| formula | space group | theory | result |
|---|---|---|---|
| monoclinic Cs3O3Tl | C2/m | r2SCAN+rVV10 | conventional cell volume (28 atoms) 703.4 Å³; volume per atom 25.12 Å³ |
| MgHg2Zn3S6 | Cm | DFT-PBEsol | conventional cell volume (Z = 2) 518.8 Å³ |